Simulation summary

tetragonal Zr₆Sn₂O (space group P4/mnc, #128), neutral vacant Sn site, 36-atom simulation cell; BEEF-vdW; mean density of states in a window of roughly ±0.4 eV centred on EF: 0.835 states/eV per atom
hexagonal Sr₃Ga₄Al₂ (space group P6̄m2, #187); DFT-r2SCAN; mean atomic volume: 26 Å³/atom
orthorhombic MgLu₂O₄ (space group Imma, #74); DFT-PBEsol (remark: without LO-TO splitting); highest phonon wavenumber at q = 0 (without LO–TO splitting): 669 cm⁻¹
Ru3Co3Ni2 (space group Pmm2); PBEsol+DMFT; maximum PM-phase persistent d-shell moment: 0.774 μ_B; largest instantaneous d-electron local moment: 1.625 μ_B; QP mass enhancement: 1.853